Simulation summary

Q: What does linear response in PBEsol give for Zr$_{2}$Nb$_{2}$C$_{3}$ (C2/m)?
A: The λ is 0.26.

Task: estimate the linear response in PBEsol result for Zr$_{2}$Nb$_{2}$In (P4/nmm).
Answer: λ 0.94

Q: What does linear response in PBEsol give for Sc$_{4}$ZrN$_{4}$ (I4/m)?
A: The λ is 0.25.

Q: What does linear response in r2SCAN give for TmZrN$_{2}$ (R$\bar{3}$m)?
A: The λ is 0.50.

Task: estimate the linear response in r2SCAN result for Ta$_{2}$V$_{3}$Ge (R$\bar{3}$m).
Answer: λ 0.68